Calculated properties

1. Sr5Ge2N6 (space group C2/c, No. 15): r2SCAN lattice vibrational free energy at 50 K 53 meV per atom, lattice vibrational free energy at 100 K 50 meV per atom, lattice vibrational free energy at 200 K 36 meV per atom, lattice vibrational free energy at 298 K 14 meV per atom, lattice vibrational free energy at 600 K -94 meV per atom, lattice vibrational free energy at 1000 K -293 meV per atom
2. K2HI (space group Pnma, No. 62): r²SCAN+rVV10 lattice vibrational free energy at 50 K 39 meV per atom, lattice vibrational free energy at 100 K 33 meV per atom, lattice vibrational free energy at 200 K 7 meV per atom, lattice vibrational free energy at 298 K -28 meV per atom, lattice vibrational free energy at 600 K -175 meV per atom, lattice vibrational free energy at 1000 K -428 meV per atom
3. VSe4 (space group C2/c, No. 15): r²SCAN+rVV10 lattice vibrational free energy at 50 K 31 meV per atom, lattice vibrational free energy at 100 K 26 meV per atom, lattice vibrational free energy at 200 K 4 meV per atom, lattice vibrational free energy at 298 K -28 meV per atom, lattice vibrational free energy at 600 K -168 meV per atom, lattice vibrational free energy at 1000 K -414 meV per atom
4. In2CaBa2P4 (space group C2/m, No. 12): r²SCAN+rVV10 lattice vibrational free energy at 50 K 30 meV per atom, lattice vibrational free energy at 100 K 25 meV per atom, lattice vibrational free energy at 200 K 3 meV per atom, lattice vibrational free energy at 298 K -29 meV per atom, lattice vibrational free energy at 600 K -170 meV per atom, lattice vibrational free energy at 1000 K -416 meV per atom
5. Cu2Te2O5Cl2 (space group P-4): r2SCAN lattice vibrational free energy at 50 K 54 meV per atom, lattice vibrational free energy at 100 K 51 meV per atom, lattice vibrational free energy at 200 K 36 meV per atom, lattice vibrational free energy at 298 K 12 meV per atom, lattice vibrational free energy at 600 K -97 meV per atom, lattice vibrational free energy at 1000 K -300 meV per atom
6. Fe3O4 (space group Cmcm): r²SCAN+U lattice vibrational free energy at 50 K 61 meV per atom, lattice vibrational free energy at 100 K 60 meV per atom, lattice vibrational free energy at 200 K 52 meV per atom, lattice vibrational free energy at 298 K 35 meV per atom, lattice vibrational free energy at 600 K -52 meV per atom, lattice vibrational free energy at 1000 K -223 meV per atom
7. IrRh2MgO6 (space group R3, No. 146): r2SCAN lattice vibrational free energy at 50 K 74 meV per atom, lattice vibrational free energy at 100 K 73 meV per atom, lattice vibrational free energy at 200 K 67 meV per atom, lattice vibrational free energy at 298 K 54 meV per atom, lattice vibrational free energy at 600 K -20 meV per atom, lattice vibrational free energy at 1000 K -172 meV per atom
8. scheelite lutetium niobate: r2SCAN lattice vibrational free energy at 50 K 67 meV per atom, lattice vibrational free energy at 100 K 65 meV per atom, lattice vibrational free energy at 200 K 55 meV per atom, lattice vibrational free energy at 298 K 37 meV per atom, lattice vibrational free energy at 600 K -53 meV per atom, lattice vibrational free energy at 1000 K -227 meV per atom
9. MgK2F4 (space group I4/mmm, No. 139): r2SCAN lattice vibrational free energy at 50 K 44 meV per atom, lattice vibrational free energy at 100 K 42 meV per atom, lattice vibrational free energy at 200 K 28 meV per atom, lattice vibrational free energy at 298 K 5 meV per atom, lattice vibrational free energy at 600 K -105 meV per atom, lattice vibrational free energy at 1000 K -311 meV per atom
10. W6PCl17 (space group C2): r²SCAN+U+rVV10 lattice vibrational free energy at 50 K 36 meV per atom, lattice vibrational free energy at 100 K 32 meV per atom, lattice vibrational free energy at 200 K 13 meV per atom, lattice vibrational free energy at 298 K -16 meV per atom, lattice vibrational free energy at 600 K -146 meV per atom, lattice vibrational free energy at 1000 K -377 meV per atom
11. Zn2P2Se6 (zinc phosphorus triselenide) (space group R-3, No. 148): r²SCAN+rVV10 lattice vibrational free energy at 50 K 33 meV per atom, lattice vibrational free energy at 100 K 28 meV per atom, lattice vibrational free energy at 200 K 6 meV per atom, lattice vibrational free energy at 298 K -26 meV per atom, lattice vibrational free energy at 600 K -167 meV per atom, lattice vibrational free energy at 1000 K -412 meV per atom
12. Ru2Ba6ON6 (space group R-3, No. 148): r2SCAN lattice vibrational free energy at 50 K 39 meV per atom, lattice vibrational free energy at 100 K 34 meV per atom, lattice vibrational free energy at 200 K 14 meV per atom, lattice vibrational free energy at 298 K -16 meV per atom, lattice vibrational free energy at 600 K -149 meV per atom, lattice vibrational free energy at 1000 K -384 meV per atom
13. FeSr2AsO6 (space group Fm-3m, No. 225): r²SCAN+U lattice vibrational free energy at 50 K 61 meV per atom, lattice vibrational free energy at 100 K 59 meV per atom, lattice vibrational free energy at 200 K 50 meV per atom, lattice vibrational free energy at 298 K 32 meV per atom, lattice vibrational free energy at 600 K -58 meV per atom, lattice vibrational free energy at 1000 K -235 meV per atom
14. Ni2SrP2 (space group I4/mmm, No. 139): r2SCAN lattice vibrational free energy at 50 K 37 meV per atom, lattice vibrational free energy at 100 K 33 meV per atom, lattice vibrational free energy at 200 K 16 meV per atom, lattice vibrational free energy at 298 K -11 meV per atom, lattice vibrational free energy at 600 K -135 meV per atom, lattice vibrational free energy at 1000 K -360 meV per atom
15. AgCu7 (space group I4/mmm, No. 139): r2SCAN lattice vibrational free energy at 50 K 29 meV per atom, lattice vibrational free energy at 100 K 26 meV per atom, lattice vibrational free energy at 200 K 7 meV per atom, lattice vibrational free energy at 298 K -23 meV per atom, lattice vibrational free energy at 600 K -157 meV per atom, lattice vibrational free energy at 1000 K -396 meV per atom
16. NiCa2N2 (space group I4/mmm, No. 139): r2SCAN lattice vibrational free energy at 50 K 57 meV per atom, lattice vibrational free energy at 100 K 55 meV per atom, lattice vibrational free energy at 200 K 45 meV per atom, lattice vibrational free energy at 298 K 26 meV per atom, lattice vibrational free energy at 600 K -69 meV per atom, lattice vibrational free energy at 1000 K -252 meV per atom
17. InGeF7 (space group P2_1, No. 4): r2SCAN lattice vibrational free energy at 50 K 58 meV per atom, lattice vibrational free energy at 100 K 56 meV per atom, lattice vibrational free energy at 200 K 45 meV per atom, lattice vibrational free energy at 298 K 26 meV per atom, lattice vibrational free energy at 600 K -70 meV per atom, lattice vibrational free energy at 1000 K -253 meV per atom
18. Ba2HoB2O6Cl (space group P2_1/m, No. 11): r2SCAN lattice vibrational free energy at 50 K 78 meV per atom, lattice vibrational free energy at 100 K 75 meV per atom, lattice vibrational free energy at 200 K 62 meV per atom, lattice vibrational free energy at 298 K 42 meV per atom, lattice vibrational free energy at 600 K -55 meV per atom, lattice vibrational free energy at 1000 K -237 meV per atom
19. BiNiTaO6 (space group P42nm): r²SCAN+U lattice vibrational free energy at 50 K 64 meV per atom, lattice vibrational free energy at 100 K 63 meV per atom, lattice vibrational free energy at 200 K 53 meV per atom, lattice vibrational free energy at 298 K 36 meV per atom, lattice vibrational free energy at 600 K -53 meV per atom, lattice vibrational free energy at 1000 K -226 meV per atom
20. La2CuFeO6 (space group R-3): r²SCAN+U lattice vibrational free energy at 50 K 56 meV per atom, lattice vibrational free energy at 100 K 54 meV per atom, lattice vibrational free energy at 200 K 43 meV per atom, lattice vibrational free energy at 298 K 24 meV per atom, lattice vibrational free energy at 600 K -73 meV per atom, lattice vibrational free energy at 1000 K -257 meV per atom
21. brushite (CaHPO4·2H2O): r²SCAN+rVV10 lattice vibrational free energy at 50 K 171 meV per atom, lattice vibrational free energy at 100 K 170 meV per atom, lattice vibrational free energy at 200 K 164 meV per atom, lattice vibrational free energy at 298 K 153 meV per atom, lattice vibrational free energy at 600 K 93 meV per atom, lattice vibrational free energy at 1000 K -30 meV per atom
22. hexagonal nickel nitride: r2SCAN lattice vibrational free energy at 50 K 53 meV per atom, lattice vibrational free energy at 100 K 51 meV per atom, lattice vibrational free energy at 200 K 39 meV per atom, lattice vibrational free energy at 298 K 18 meV per atom, lattice vibrational free energy at 600 K -84 meV per atom, lattice vibrational free energy at 1000 K -276 meV per atom
23. TiSe (titanium monoselenide) (space group Pnma, No. 62): r2SCAN lattice vibrational free energy at 50 K 36 meV per atom, lattice vibrational free energy at 100 K 33 meV per atom, lattice vibrational free energy at 200 K 18 meV per atom, lattice vibrational free energy at 298 K -7 meV per atom, lattice vibrational free energy at 600 K -127 meV per atom, lattice vibrational free energy at 1000 K -346 meV per atom
24. CeFe2Si2 (space group I4/mmm): r2SCAN lattice vibrational free energy at 50 K 41 meV per atom, lattice vibrational free energy at 100 K 38 meV per atom, lattice vibrational free energy at 200 K 24 meV per atom, lattice vibrational free energy at 298 K 1 meV per atom, lattice vibrational free energy at 600 K -114 meV per atom, lattice vibrational free energy at 1000 K -324 meV per atom
25. MnB4 (manganese tetraboride) (space group Pnnm, No. 58): r2SCAN lattice vibrational free energy at 50 K 108 meV per atom, lattice vibrational free energy at 100 K 108 meV per atom, lattice vibrational free energy at 200 K 105 meV per atom, lattice vibrational free energy at 298 K 99 meV per atom, lattice vibrational free energy at 600 K 53 meV per atom, lattice vibrational free energy at 1000 K -58 meV per atom
26. InAuS (space group P2_1/c, No. 14): r2SCAN lattice vibrational free energy at 50 K 28 meV per atom, lattice vibrational free energy at 100 K 22 meV per atom, lattice vibrational free energy at 200 K -2 meV per atom, lattice vibrational free energy at 298 K -37 meV per atom, lattice vibrational free energy at 600 K -186 meV per atom, lattice vibrational free energy at 1000 K -443 meV per atom
27. InNaK2As2 (space group Ibam, No. 72): r²SCAN+rVV10 lattice vibrational free energy at 50 K 22 meV per atom, lattice vibrational free energy at 100 K 17 meV per atom, lattice vibrational free energy at 200 K -8 meV per atom, lattice vibrational free energy at 298 K -45 meV per atom, lattice vibrational free energy at 600 K -200 meV per atom, lattice vibrational free energy at 1000 K -467 meV per atom
28. C14 Laves phase Fe2Ta: r2SCAN lattice vibrational free energy at 50 K 36 meV per atom, lattice vibrational free energy at 100 K 33 meV per atom, lattice vibrational free energy at 200 K 17 meV per atom, lattice vibrational free energy at 298 K -9 meV per atom, lattice vibrational free energy at 600 K -131 meV per atom, lattice vibrational free energy at 1000 K -353 meV per atom
29. WCdSr2O6 (space group P2_1/c, No. 14): r2SCAN lattice vibrational free energy at 50 K 56 meV per atom, lattice vibrational free energy at 100 K 53 meV per atom, lattice vibrational free energy at 200 K 41 meV per atom, lattice vibrational free energy at 298 K 20 meV per atom, lattice vibrational free energy at 600 K -83 meV per atom, lattice vibrational free energy at 1000 K -275 meV per atom
30. MgMo2O10P2 (space group P-1, No. 2): r²SCAN+U lattice vibrational free energy at 50 K 88 meV per atom, lattice vibrational free energy at 100 K 87 meV per atom, lattice vibrational free energy at 200 K 81 meV per atom, lattice vibrational free energy at 298 K 68 meV per atom, lattice vibrational free energy at 600 K -3 meV per atom, lattice vibrational free energy at 1000 K -150 meV per atom
31. LaBa2F6 (space group Immm, No. 71): r2SCAN lattice vibrational free energy at 50 K 34 meV per atom, lattice vibrational free energy at 100 K 30 meV per atom, lattice vibrational free energy at 200 K 13 meV per atom, lattice vibrational free energy at 298 K -15 meV per atom, lattice vibrational free energy at 600 K -144 meV per atom, lattice vibrational free energy at 1000 K -373 meV per atom
32. LiYSe2 (space group R-3m): r2SCAN lattice vibrational free energy at 50 K 27 meV per atom, lattice vibrational free energy at 100 K 23 meV per atom, lattice vibrational free energy at 200 K 2 meV per atom, lattice vibrational free energy at 298 K -30 meV per atom, lattice vibrational free energy at 600 K -172 meV per atom, lattice vibrational free energy at 1000 K -420 meV per atom